Computed values

[r2SCAN+rVV10] K₂(SeH)Br (space group P2₁/m, No. 11): modulus of rigidity (G) = 8 GPa, Young's modulus = 20 GPa
[r2SCAN+rVV10 with HSE06 band edges] MoO₃(100) [Pnma]/Ar(110) [Fm3̄m] heterostructure: valence-band offset (MoO₃ minus Ar) = 1.44 eV, conduction-band offset (MoO₃ minus Ar) = -5.77 eV
[DFT (r2SCAN)] NaBaPdH₃ (space group P6₃/mmc, No. 194): average volume of sodium atoms by Bader partitioning = 9.6 Å³, average volume of barium atoms by Bader partitioning = 27.7 Å³, average volume of palladium atoms by Bader partitioning = 25.7 Å³, average volume of hydrogen atoms by Bader partitioning = 11.2 Å³
[DFT (r2SCAN)] Hf₂IrGa₃ (space group Cm, No. 8): Fermi-level density of states = 0.45 per eV per atom